Computed values

| Crystal | Space group | Method | Remark | B/G | Compressional wave velocity [km/s] | Transverse speed of sound [km/s] | Average acoustic velocity [km/s] | Debye characteristic temperature [K] | Minimum lattice thermal conductivity κ_min [W m-1 K-1] |
|---|---|---|---|---|---|---|---|---|---|
| InSnSe3 | P-1 | r2SCAN+rVV10 | metallic, and in good metals electrons carry most of the heat | 1.86 | 2.91 | 1.63 | 1.81 | 179 | 0.38 |
| VW2Mo2 | R-3m | r2SCAN meta-GGA | metallic, and in good metals electrons carry most of the heat | 2.20 | 5.79 | 3.08 | 3.44 | 413 | 1.1 |
| Ni3Al9Si | P6_3/mmc | r2SCAN meta-GGA | metallic, and in good metals electrons carry most of the heat | 2.35 | 6.90 | 3.60 | 4.03 | 500 | 1.4 |
| Ba4MgAu3 | Pmm2 | r2SCAN meta-GGA | metallic, and in good metals electrons carry most of the heat | 2.65 | 2.38 | 1.19 | 1.33 | 120 | 0.24 |
| BiAuCl6 | P-1 | r2SCAN+rVV10 | - | 2.00 | 2.55 | 1.40 | 1.56 | 156 | 0.34 |
| Sc3Mg2Ni3 | P6_3/mcm | r2SCAN meta-GGA | metallic, and in good metals electrons carry most of the heat | 2.92 | 5.31 | 2.57 | 2.89 | 334 | 0.87 |
| Pd2ZnIn2 | Immm | r2SCAN meta-GGA | metallic, and in good metals electrons carry most of the heat | 3.23 | 4.07 | 1.90 | 2.14 | 243 | 0.64 |
| BaMg2O3 | Immm | r2SCAN meta-GGA | - | 1.71 | 6.51 | 3.73 | 4.15 | 522 | 1.4 |